Ba3SbF4 in P4/mmm / r2SCAN+rVV10 / net magnetization 0.0 μ_B/atom
K2S2O7 in P1 / HSE06 hybrid DFT / calculated minimum direct band gap 7.30 eV
wurtzite MgTe / DFT (PBE) / mass density 3.65 g/cm^3 / E_hull (compound itself excluded from the hull) -446 meV atom⁻¹ / cohesive energy (E_coh) 2.84 eV per atom [measured: density = 3.86 g/cm³ (wurtzite, calculated (X-ray) density); MgTe (phase not stated): cohesive energy = 132 kcal/mol, or 2.86 eV per atom (four-coordinate structure)]
orthorhombic SrPbZrTiO₆ in Pmm2, No. 25 / GW (G0W0@PBE) / calculated lowest direct bandgap 4.320 eV